K2AgYBr6 (P21/c)
functional: r2SCAN+rVV10
conventional cell volume (20 atoms): 622.8 Å³

ZnIn2P2Te (P-3m1)
functional: r2SCAN+rVV10
volume of the conventional unit cell: 316.8 Å³
number of atoms in the cell: 12